Calculations on BaCaTi2O6 (space group Fm-3m) with PET-OMat-S+D3(BJ) (machine-learned potential) yield a cell volume of 489.0 Å³ and a number of formula units Z of 4.
Calculations on In₂GeS (space group R3̄m, #166) with PBEsol yield a volume of the unit cell (hexagonal axes) of 264.7 Å³ and a number of atoms in the cell of 12.
With PBEsol, we obtain for V₄N₃ (space group R3̄m, #166) a cell volume V (hexagonal axes, 21 atoms) of 195.6 Å³.
Calculations on Li2BaGa2 (space group I4/mmm) with PBEsol yield a conventional cell volume of 232.2 Å³ and a number of formula units Z of 2.
With LDA, we obtain for KY(TeO₃)₂ (space group Pnma, #62) a unit cell volume of 632.4 Å³, a number of formula units Z of 4 and a volume per atom of 15.81 Å³.
With r2SCAN+rVV10, we obtain for La₁₂Mn₃Al₄Se₂₈ (space group P1, #1) a volume of the unit cell (Z = 1) of 1222 Å³ and a volume per atom of 26.00 Å³.
With r²SCAN, we obtain for W₃C₂ (space group Pnma, #62) a volume of the conventional unit cell of 231.2 Å³, a number of formula units Z of 4 and a volume per atom of 11.56 Å³.
Calculations on NaBrO3 (space group R3c) with r²SCAN yield a unit cell volume (hexagonal axes, 30 atoms) of 440.7 Å³.
With r²SCAN, we obtain for MgY₂O₄ (space group Fd3̄m, #227) a cell volume V (56 atoms) of 802.2 Å³.
With r2SCAN+rVV10, we obtain for Ni₁₂GaTe₂₀Cl₃ (space group P3̄m1, #164) a unit cell volume of 1699 Å³, a number of formula units Z of 2 and a volume per atom of 23.60 Å³.
Calculations on Pd₄AgGa (space group Cmmm, #65) with r²SCAN yield a unit cell volume of 181.2 Å³ and a number of atoms in the cell of 12.
Calculations on Sc₃Zr (space group P4/mmm, #123) with SCAN+rVV10 yield a cell volume V of 96.26 Å³ and a number of formula units Z of 1.